r²SCAN gives Y2PtAs (space group Cmcm) a ρ of 7.87 g cm⁻³, a decomposition energy ΔE_d (compound minus competing phases) of 92 meV/atom, an E_coh of 5.69 eV/atom and a D(E_F) of 0.62 per eV per atom.
r2SCAN+rVV10 predicts that hexagonal Ir3Ca5O12 (space group P-62m) has a ρ of 6.65 g cm⁻³, a decomposition energy ΔE_d (compound minus competing phases) of -29 meV/atom and an E_coh of 5.61 eV/atom.
r²SCAN gives monoclinic Cu2BaGe2 (space group C2/m) a ρ of 6.27 g cm⁻³, a decomposition energy ΔE_d (compound minus competing phases) of 42 meV/atom, an E_coh of 3.85 eV/atom and a D(E_F) of 0.38 per eV per atom.
r2SCAN+U gives cubic TaCrBa2O6 (space group Fm-3m) a ρ of 7.66 g cm⁻³.
r²SCAN predicts that rhombohedral Zr3Al4Zn3N10 (space group R3m) has a ρ of 5.16 g cm⁻³, a decomposition energy ΔE_d (compound minus competing phases) of 35 meV/atom and an E_coh of 5.48 eV/atom.
GGA-PBE predicts that monoclinic HfTe2O6 (space group P2_1/c) has a ρ of 4.52 g cm⁻³, a decomposition energy ΔE_d (compound minus competing phases) of 16 meV/atom and an E_coh of 5.15 eV/atom.
r2SCAN+rVV10 gives orthorhombic V4TiB4P3 (space group Amm2) a ρ of 5.05 g cm⁻³, a decomposition energy ΔE_d (compound minus competing phases) of 116 meV/atom, an E_coh of 5.87 eV/atom and a D(E_F) of 0.35 per eV per atom.
r2SCAN+rVV10 predicts that orthorhombic RuTeSe (space group Pmn2_1) has a ρ of 8.28 g cm⁻³ and a decomposition energy ΔE_d (compound minus competing phases) of 27 meV/atom.
r2SCAN+rVV10 predicts that rhombohedral CoNaK2Cl6 (space group R-3) has a ρ of 2.65 g cm⁻³, a decomposition energy ΔE_d (compound minus competing phases) of 23 meV/atom and an E_coh of 3.30 eV/atom.
GGA-PBEsol gives Na3Sc2InS6 (space group C2/m) a ρ of 3.212 g cm⁻³, an average nearest-neighbor distance ⟨d_NN⟩ of 2.652 Å, a cell length a of 6.499 Å, a unit cell dimension b of 11.25 Å, a lattice parameter c of 6.935 Å and a β (conventional cell) of 108.2 °.
r²SCAN predicts that tetragonal Co2SmC2 (space group I4/mmm) has a ρ of 8.48 g cm⁻³, a decomposition energy ΔE_d (compound minus competing phases) of 164 meV/atom and a D(E_F) of 0.44 per eV per atom.
In the lab, RhBe (Pm-3m) shows a density of 9.036 g/cm³ (X-ray density). r²SCAN gives RhBe (space group Pm-3m) a ρ of 8.80 g cm⁻³, a decomposition energy ΔE_d (compound minus competing phases) of -70 meV/atom, an E_coh of 5.25 eV/atom and a D(E_F) of 0.62 per eV per atom.
r²SCAN predicts that orthorhombic CoY2Ge6 (space group Amm2) has a ρ of 6.48 g cm⁻³, an E_coh of 4.50 eV/atom and a D(E_F) of 0.43 per eV per atom.
r2SCAN+rVV10 gives trigonal ThLi2P2 (space group P-3m1) a ρ of 4.97 g cm⁻³, a decomposition energy ΔE_d (compound minus competing phases) of -25 meV/atom and an E_coh of 4.55 eV/atom.
GGA-PBEsol predicts that hexagonal GaZrHf (space group P6_3/mmc) has a ρ of 9.84 g cm⁻³ and a D(E_F) of 0.90 per eV per atom.
r²SCAN predicts that Ba3BiAs (space group R-3) has a ρ of 4.73 g cm⁻³, a decomposition energy ΔE_d (compound minus competing phases) of 62 meV/atom and an E_coh of 3.45 eV/atom.